First-principles data

Within r2SCAN + SOC, conduction-band electrons in CaPd₃Ti₄O₁₂ [Im3̄] (remark: The undoped crystal's own electrons and holes change the coefficient by 10 μV/K or more up to 10¹⁸ per cm³ at 600 K and up to 10¹⁹ at 900 K, and the second set's often at heavier doping and lower temperature too. Those values hang on the gap, and on giving electrons and holes the same relaxation time. r2SCAN usually makes a gap too narrow. HSE06 gives these bands a gap of 2.12 eV) is found to have a (S²σ/τ)_max at T = 300 K of 25 ×10¹⁰ W/(m K² s), a (S²σ/τ)_max at T = 600 K of 56 ×10¹⁰ W/(m K² s) and a (S²σ/τ)_max at T = 900 K of 70 ×10¹⁰ W/(m K² s).

Within HSE06 + SOC, conduction-band electrons in ZnSb₂F₁₂ [P1̄] is found to have a (S²σ/τ)_max at T = 300 K of 3.4 ×10¹⁰ W/(m K² s), a (S²σ/τ)_max at T = 600 K of 9.2 ×10¹⁰ W/(m K² s) and a (S²σ/τ)_max at T = 900 K of 16 ×10¹⁰ W/(m K² s).

Holes in RbNbO3 [P-1] was studied in r2SCAN + SOC (remark: The holes are so heavy that they may hop rather than move in bands, which the calculation assumes), where its (S²σ/τ)_max at T = 300 K equals 6.1 ×10¹⁰ W/(m K² s), its (S²σ/τ)_max at T = 600 K equals 7.2 ×10¹⁰ W/(m K² s) and its (S²σ/τ)_max at T = 900 K equals 8.1 ×10¹⁰ W/(m K² s).

Within r2SCAN + SOC, electrons in SrBi2Nb2O9 [Cmc21] is found to have a (S²σ/τ)_max at T = 300 K of 9.0 ×10¹⁰ W/(m K² s), a (S²σ/τ)_max at T = 600 K of 19 ×10¹⁰ W/(m K² s) and a (S²σ/τ)_max at T = 900 K of 28 ×10¹⁰ W/(m K² s).

Within r2SCAN + SOC, conduction-band electrons in CsGa₃ [I4̄m2] (remark: The undoped crystal's own electrons and holes change the coefficient by 10 μV/K or more up to 10¹⁹ per cm³ at 600 K and up to 10²⁰ at 900 K, and the second set's often at heavier doping and lower temperature too. Those values, of which some even have their sign reversed, hang on the gap, and on giving electrons and holes the same relaxation time. r2SCAN usually makes a gap too narrow. HSE06 gives these bands a gap of 0.43 eV) is found to have a (S²σ/τ)_max at T = 300 K of 9.9 ×10¹⁰ W/(m K² s), a (S²σ/τ)_max at T = 600 K of 27 ×10¹⁰ W/(m K² s) and a (S²σ/τ)_max at T = 900 K of 51 ×10¹⁰ W/(m K² s).

Conduction-band electrons in NbIrS₄ [Pmn2₁] was studied in HSE06 + SOC, where its (S²σ/τ)_max at T = 300 K equals 14 ×10¹⁰ W/(m K² s), its (S²σ/τ)_max at T = 600 K equals 28 ×10¹⁰ W/(m K² s) and its (S²σ/τ)_max at T = 900 K equals 41 ×10¹⁰ W/(m K² s).

Conduction-band electrons in monoclinic Ga₂O₃ was studied in r2SCAN + SOC, where its (S²σ/τ)_max at T = 300 K equals 2.1 ×10¹⁰ W/(m K² s), its (S²σ/τ)_max at T = 600 K equals 5.8 ×10¹⁰ W/(m K² s) and its (S²σ/τ)_max at T = 900 K equals 11 ×10¹⁰ W/(m K² s).

Within r2SCAN + SOC, p-type transport in C15b MgCu₄Sn (remark: The undoped crystal's own electrons and holes change the coefficient by 10 μV/K or more up to 10²¹ per cm³ at 300 K, up to 10²¹ at 600 K and up to 10²¹ at 900 K, and the second set's often at heavier doping and lower temperature too. Those values hang on the overlap, and on giving electrons and holes the same relaxation time. r2SCAN can close a real gap. HSE06 gives these bands no gap) is found to have a (S²σ/τ)_max at T = 300 K of 2.3 ×10¹⁰ W/(m K² s), a (S²σ/τ)_max at T = 600 K of 9.9 ×10¹⁰ W/(m K² s) and a (S²σ/τ)_max at T = 900 K of 22 ×10¹⁰ W/(m K² s).